First-principles data

With r²SCAN, we obtain for aluminium monoxycarbide (Al2CO) (space group R-3m, No. 166) a magnetic moment of 0.00 μB/formula unit.